Computed values

LDA run on La2Rh2In (P4/mbm, #127) finished: calculated band gap = 0.0 eV
HSE06 run on K2YbCuCl6 (Fm-3m, #225) finished: calculated band gap = 1.3 eV
HSE06 run on La3CuO6 (Cmc21) finished: calculated band gap = 2.1 eV
PBEsol run on K2Ba2BiSb (P-4m2, #115), -2.25% biaxial strain in the (100) plane finished: calculated band gap = 0.9 eV
MS-B86bl run on Ge3Si7 (R3m, #160) finished: calculated band gap = 0.8 eV; vs observed: Si0.7Ge0.3 (alloy, amorphous): optical gap 1.5 eV (film, hydrogenated (a-SiGe:H), Tauc plot)
PBEsol0 run on HgAg2SiTe4 (I-42m, #121) finished: calculated band gap = 1.2 eV
HSE06 run on CsPaOBr4 (C2/m, #12) finished: calculated band gap = 3.7 eV
HSE06 run on Ra3Si6O12N2 (P-3, #147) finished: calculated band gap = 6.0 eV
r2SCAN run on ZrSnS2Se2 (Pm, #6) finished: calculated band gap = 0.0 eV
r2SCAN run on Sr2Rh2Ni (Immm, #71) finished: calculated band gap = 0.0 eV
HSE06 run on Li2InGaSeTe3 (P1), at 6 GPa finished: calculated band gap = 0.9 eV
CAM-B3LYP run on MgCdO2 (R3m, #160), at 4 GPa finished: calculated band gap = 5.3 eV